Computed values

Q: What does DFT (PBEsol) give for HfTi2CN2 (space group P3m1)?
A: The resistivity at 300 K is 20.9 μΩ cm.